| crystal | symmetry | theory | result |
|---|---|---|---|
| Rb2PuO5 | P4/mmm | r2SCAN | magnetic moment 2.0 μB per formula unit |
| trigonal EuSiTeO6 | P312 | r2SCAN | magnetic moment per formula unit 0.00 μB |